Calculated properties

With DFT (LDA), we obtain for PtSeO<sub>4</sub> [Cmcm, orthorhombic] a conventional cell volume of 269.1 Å³ and a number of atoms in the cell of 24.

Calculations on Sc2Cu3 [Cmce] with DFT (r2SCAN) yield a volume of the unit cell of 325.8 Å³ and a number of atoms in the cell of 20.

Calculations on NH<sub>4</sub>La(C<sub>2</sub>O<sub>4</sub>)<sub>2</sub> [P2<sub>1</sub>/c, monoclinic] with r²SCAN+rVV10 yield a cell volume of 751.7 Å³ and a number of formula units Z of 4.

With PBEsol+U, we obtain for γ-copper iodide a unit cell volume of 215.6 Å³ and a number of formula units Z of 4.

With DFT (r2SCAN), we obtain for cadmium metaphosphate [P-31m, trigonal] a unit cell volume (9 atoms) of 87.52 Å³.

With DFT-PBEsol, we obtain for Ga<sub>4</sub>NAs<sub>3</sub> [R3m, rhombohedral] a unit cell volume (hexagonal axes) of 485.5 Å³, a number of formula units Z of 3 and a volume per atom of 20.23 Å³.

Calculations on tantala [Pmm2, orthorhombic] with DFT-PBE yield a cell volume V of 178.4 Å³ and a number of atoms in the cell of 14.

With hybrid DFT (HSE06), we obtain for ordered Mg<sub>0.5</sub>Zn<sub>0.5</sub>Ga<sub>2</sub>N<sub>2</sub> [P-3m1, trigonal] a cell volume (10 atoms) of 116.5 Å³.